Calculated properties

According to DFT-HSE06, NaCa2PuBr8 (P2/m, #10) has a computed smallest direct gap of 3.43 eV.
At the r²SCAN+rVV10 level, Rb3Li2PuBr9 (P-3m1) shows a computed smallest direct gap of 0.51 eV and a computed band gap with SOC of 0.64 eV.
At the GW (G₀W₀@r²SCAN) level, LiGaAs2O7 (C2, #5) shows a computed smallest direct gap of 6.23 eV, a quasiparticle residue at the top of the valence band of 0.78, a renormalisation factor Z at the conduction-band minimum of 0.84, a computed band gap with SOC of 6.16 eV and a computed lowest direct bandgap including spin-orbit interaction of 6.24 eV.
According to DFT-HSE06, Li4Ca3Si2N6 (C2/m) has a computed smallest direct gap of 3.60 eV and a computed band gap with SOC of 3.52 eV.